DFT results

GGA-PBEsol predicts that MgKAsO₄ (I4̄) (remark: without LO-TO splitting) has a maximum zone-center phonon frequency (no LO-TO splitting) of 860 1/cm.
r2SCAN+U+rVV10 gives MnCl₂·H₂O (Pnma) a magnetic moment of 0.0 μB/atom.
r²SCAN predicts that MoLuO₄Cl (P1̄) has a specific heat at constant volume at 298 K of 0.370 J/(g K).
r²SCAN predicts that RhSr₃O₆ (C2/m) has an enthalpy of formation of -2.1 eV atom⁻¹.